First-principles data

Task: estimate the r²SCAN result for ScTa2N3 (scandium tantalum nitride) [P63/mmc, no. 194].
Answer: magnetic moment 0.00 μB per atom